Calculated properties

We ran r2SCAN on La2YRhAl3Si2 (space group Amm2) and found that its Rh 4d orbital occupancy per atom is 8.3, its normalized first moment of the occupied Rh 4d projected density of states about EF is -2.70 eV, its Al 3p orbital occupancy per atom is 2.1, its normalized first moment of the occupied Al 3p projected density of states about EF is -3.10 eV, its Si 3p orbital occupancy per atom is 2.9 and its normalized first moment of the occupied Si 3p projected density of states about EF is -2.47 eV. We ran r²SCAN+rVV10 on Rb2CuVS4 (space group Fddd) and found that its Rb 4p orbital occupancy per atom is 6.0, its occupied Rb 4p band center relative to the valence band maximum is -10.52 eV, its Cu 3d orbital occupancy per atom is 9.6, its occupied Cu 3d band center relative to the valence band maximum is -2.17 eV, its V 3d orbital occupancy per atom is 3.8 and its occupied V 3d band center relative to the valence band maximum is -2.70 eV. When CeFeBr6 (space group P-31m) is calculated with r²SCAN+U+rVV10, the Ce 5d orbital occupancy per atom is 2.1, the Ce 4f orbital occupancy per atom is 1.0, the occupied Ce 4f band center relative to the valence band maximum is -0.78 eV, the Fe 3d orbital occupancy per atom is 6.2, the occupied Fe 3d band center relative to the valence band maximum is -3.67 eV and the Br 4p orbital occupancy per atom is 5.3. When Ti4SiN2S (space group P-6m2) is calculated with r2SCAN, the Ti 3d orbital occupancy per atom is 2.7, the normalized first moment of the occupied Ti 3d projected density of states about EF is -3.07 eV, the Si 3p orbital occupancy per atom is 2.9, the normalized first moment of the occupied Si 3p projected density of states about EF is -3.42 eV, the N 2p orbital occupancy per atom is 4.1 and the normalized first moment of the occupied N 2p projected density of states about EF is -5.70 eV. We ran r2SCAN on Bi2ZnF11 (space group Ibam) and found that its Bi 6s orbital occupancy per atom is 1.2, its normalized first moment of the occupied Bi 6s projected density of states about EF is -9.13 eV, its Bi 6p orbital occupancy per atom is 0.8, its normalized first moment of the occupied Bi 6p projected density of states about EF is -5.47 eV, its Zn 3d orbital occupancy per atom is 9.9 and its normalized first moment of the occupied Zn 3d projected density of states about EF is -4.70 eV. We ran r2SCAN on MnAuAl (space group P63/mmc) and found that its Mn 3d orbital occupancy per atom is 5.6, its normalized first moment of the occupied Mn 3d projected density of states about EF is -3.34 eV, its Au 5d orbital occupancy per atom is 9.6, its normalized first moment of the occupied Au 5d projected density of states about EF is -6.02 eV, its Al 3p orbital occupancy per atom is 2.7 and its normalized first moment of the occupied Al 3p projected density of states about EF is -4.02 eV. When MgSiAsP (space group I212121) is calculated with r2SCAN, the Si 3p orbital occupancy per atom is 2.4, the As 4s orbital occupancy per atom is 1.6, the occupied As 4s band center relative to the valence band maximum is -10.39 eV, the As 4p orbital occupancy per atom is 4.1, the occupied As 4p band center relative to the valence band maximum is -2.21 eV and the P 3p orbital occupancy per atom is 4.2. We ran r2SCAN on Zr2CuIn (space group I4/mmm) and found that its In 5p orbital occupancy per atom is 2.6 and its normalized first moment of the occupied In 5p projected density of states about EF is -2.64 eV. When HoCuS2 (space group Pnma) is calculated with r2SCAN, the Ho 5d orbital occupancy per atom is 1.9, the Cu 3d orbital occupancy per atom is 9.7, the occupied Cu 3d band center relative to the valence band maximum is -1.86 eV, the S 3p orbital occupancy per atom is 4.8 and the occupied S 3p band center relative to the valence band maximum is -3.28 eV. When Mg6PtCu2 (space group Immm) is calculated with r2SCAN, the Pt 5d orbital occupancy per atom is 9.5, the normalized first moment of the occupied Pt 5d projected density of states about EF is -3.26 eV, the Cu 3d orbital occupancy per atom is 9.9 and the normalized first moment of the occupied Cu 3d projected density of states about EF is -3.37 eV. We ran r2SCAN on Ca2Zn4GaGe3 (space group P-4m2) and found that its Ge 4s orbital occupancy per atom is 1.7, its normalized first moment of the occupied Ge 4s projected density of states about EF is -8.92 eV, its Ge 4p orbital occupancy per atom is 4.0 and its normalized first moment of the occupied Ge 4p projected density of states about EF is -3.11 eV. When C12H14CdN4O7S (space group Cc) is calculated with r²SCAN+rVV10, the Cd 4d orbital occupancy per atom is 10, the occupied Cd 4d band center relative to the valence band maximum is -6.61 eV, the C 2p orbital occupancy per atom is 2.8, the occupied C 2p band center relative to the valence band maximum is -4.66 eV, the O 2p orbital occupancy per atom is 4.6 and the occupied O 2p band center relative to the valence band maximum is -3.44 eV. When C7H12INO (space group P-1) is calculated with r²SCAN+rVV10, the C 2p orbital occupancy per atom is 2.8, the occupied C 2p band center relative to the valence band maximum is -4.64 eV, the H 1s orbital occupancy per atom is 0.7, the occupied H 1s band center relative to the valence band maximum is -4.82 eV, the O 2p orbital occupancy per atom is 4.7 and the occupied O 2p band center relative to the valence band maximum is -2.54 eV. When Fr3CrF7 (space group Pbam) is calculated with r²SCAN+U, the Cr 3d orbital occupancy per atom is 3.7, the occupied Cr 3d band center relative to the valence band maximum is -3.53 eV, the F 2p orbital occupancy per atom is 5.6 and the occupied F 2p band center relative to the valence band maximum is -2.84 eV. We ran r2SCAN on Sr3Rh2O7 (space group I4/mmm) and found that its Rh 4d orbital occupancy per atom is 6.9, its normalized first moment of the occupied Rh 4d projected density of states about EF is -3.93 eV, its O 2p orbital occupancy per atom is 5.1 and its normalized first moment of the occupied O 2p projected density of states about EF is -3.40 eV. We ran r2SCAN on CmHP4O12 (space group P-1) and found that its P 3p orbital occupancy per atom is 1.1, its occupied P 3p band center relative to the valence band maximum is -6.39 eV, its O 2p orbital occupancy per atom is 4.9 and its occupied O 2p band center relative to the valence band maximum is -3.65 eV.